- Ni₆GeO₈ (space group #225): r2SCAN+U total magnetic moment 0.00 μB/formula unit
- UAu₂Al₂ (space group #67): HSE06 hybrid DFT (remark: not the ground state) total magnetic moment 3.18 μB/formula unit
- NaAgZr₂F₁₁ (space group #12): r2SCAN meta-GGA total magnetic moment 0.00 μB/formula unit
- WMoFeB₂ (space group #65): GGA-PBE (remark: another spin order may be lower) total magnetic moment 1.72 μB/formula unit
- FePd₆Sb (space group #123): r2SCAN meta-GGA total magnetic moment 0.00 μB/formula unit
- Co₈Au (space group #139): r2SCAN meta-GGA total magnetic moment 14.8 μB/formula unit
- HfNbVN₃ (space group #149): optB86b-vdW (remark: another spin order may be lower) total magnetic moment 0.70 μB/formula unit
- FeNiB₂ (space group #119): vdW-DF-C09 (remark: another spin order may be lower) total magnetic moment 1.00 μB/formula unit